At the r2SCAN meta-GGA level, BaSr3Ni (Pm-3m) shows a formation energy of 0.1 eV per atom.

According to r2SCAN meta-GGA, AgBaS₂ScSe (Cmcm, no. 63) (under an applied pressure of 1 GPa) has a longest distance from Se to its first shell of neighbours of 2.775 Å and a change in volume of -1.774 %.

At the r2SCAN+rVV10 with HSE06 band edges level, a H vacancy defect in C₁₀H₁₆N₂O₇ (P1, no. 1) (crystallographic site 1a located at 0.67, 0.71, 0.48) (remark: further charges may be stable) shows a zero phonon line (electron capture at charge +1) of 2.62 eV and a classical barrier to nonradiative capture (electron capture at charge +1) of 0.02 eV.

According to r2SCAN meta-GGA, KScZr2O2N2 (R3m) has a density of 5.24 g/cm³, an energy above competing phases of 49 meV/atom, a cohesive energy of 6.38 eV/atom and a states at Fermi level of 0.17 per eV per atom.

At the HSE06 hybrid DFT level, the (001) face of Wadsley–Roth Nb₁₂O₃₃W (terminated by half a plane of O over O and Nb, from the bulk band edges) shows a surface ionization energy of 8.6 eV.

At the r2SCAN+rVV10 shifted to the HSE06 gap level, Br₂ClHgK (P2₁/m, no. 11) shows a refractive index at 589 nm (at 5° from c) of 1.86, a refractive index at 589 nm (along b) of 1.88 and a refractive index at 589 nm (nearly perpendicular to the bc plane) of 2.03.

According to r2SCAN meta-GGA, CoFe₄ (I4/mmm, no. 139) has an electrons per atom (filled shells, Fe 3d) of 6.8, a band centre from the Fermi level (filled shells, Fe 3d) of -2.52 eV, an electrons per atom (filled shells, Co 3d) of 7.8 and a band centre from the Fermi level (filled shells, Co 3d) of -2.58 eV.

According to r2SCAN meta-GGA, Pd2AgAs (Cmcm) has a states at the Fermi level of 0.33 per eV per atom.

According to HSE12s, Hg₆Se₅Te (P1, no. 1) (lattice fixed to that of Cd₆TeSe₅) has a calculated smallest direct gap of 1.014 eV.

According to DFT (PBEsol), a film with its surfaces parallel to the (110) planes of GaYZr₂ (thickness ≈ 8 Å, indices referred to the ordered cell) has a calculated band gap of 0.0 eV.

At the PBEsol+D3(BJ) level, Cu2HgSiSe4 (I-42m) (remark: without LO-TO splitting) shows a highest zone-center phonon frequency of 418 cm⁻¹.

According to r2SCAN meta-GGA, Ba₂HfO₆Sc (Fm3̄m, no. 225) has a calculated band gap of 0.0 eV.